Calculated properties

Q: What does DFT (r2SCAN) give for YbMoO4Cl (P-1)?
A: The other spins edge below the valence band top is 0.00 eV and the other spins edge above the conduction band bottom is 2.78 eV.

Q: What does r2SCAN+U give for MgVF5 (P21/c)?
A: The other spins edge below the valence band top is 3.20 eV and the other spins edge above the conduction band bottom is 1.26 eV.

Task: estimate the r2SCAN+U result for Rb2NaCeF6 (I4/m).
Answer: other spins edge below the valence band top 4.72 eV and other spins edge above the conduction band bottom 0.21 eV

Q: What does r2SCAN+rVV10 give for NpPuBr5 (P21/m)?
A: The other spins edge below the valence band top is 3.01 eV and the other spins edge above the conduction band bottom is 0.77 eV.

Q: What does r2SCAN+U give for Li3Mn5Cr3O16 (Cm)?
A: The other spins edge below the valence band top is 0.24 eV and the other spins edge above the conduction band bottom is 0.48 eV.

Task: estimate the r2SCAN+U result for Mn5Ti(PO4)6 (P1).
Answer: other spins edge below the valence band top 0.15 eV and other spins edge above the conduction band bottom 0.78 eV

Task: estimate the r2SCAN+U result for CaMgNiF6 (P-31c).
Answer: other spins edge below the valence band top 0.15 eV and other spins edge above the conduction band bottom 0.81 eV

Q: What does r2SCAN+U+rVV10 give for Tl2Cu3NpF12 (R-3m)?
A: The other spins edge below the valence band top is 1.66 eV and the other spins edge above the conduction band bottom is 0.39 eV.

Q: What does r2SCAN+U+rVV10 give for MnGa2Cl8 (Pc)?
A: The other spins edge below the valence band top is 0.36 eV and the other spins edge above the conduction band bottom is 0.00 eV.

Q: What does DFT (r2SCAN) give for M-EuTaO4?
A: The other spins edge below the valence band top is 0.40 eV and the other spins edge above the conduction band bottom is 3.59 eV.

Q: What does r2SCAN+rVV10 give for C26H22CuN8O12 (P-1)?
A: The other spins edge below the valence band top is 0.14 eV and the other spins edge above the conduction band bottom is 1.13 eV.

Q: What does r2SCAN+U+rVV10 give for C6H20CuMnO16 (P-1)?
A: The other spins edge below the valence band top is 0.38 eV and the other spins edge above the conduction band bottom is 2.54 eV.

Task: estimate the r2SCAN+U result for SrCu(SeO4)2 (P-1).
Answer: other spins edge below the valence band top 0.24 eV and other spins edge above the conduction band bottom 1.38 eV

Task: estimate the r2SCAN+U result for Fe5O4F8 (Cmmm).
Answer: other spins edge below the valence band top 0.06 eV and other spins edge above the conduction band bottom 1.30 eV

Task: estimate the r2SCAN+rVV10 result for Cs2UNp2S6 (C2/m).
Answer: other spins edge below the valence band top 2.20 eV and other spins edge above the conduction band bottom 1.03 eV

Q: What does r2SCAN+U give for inverse spinel NiMn2O4 (Imma)?
A: The other spins edge below the valence band top is 0.17 eV and the other spins edge above the conduction band bottom is 1.31 eV.

Task: estimate the r2SCAN+U result for SrV2O(PO4)2 (Pnma).
Answer: other spins edge below the valence band top 2.22 eV and other spins edge above the conduction band bottom 1.24 eV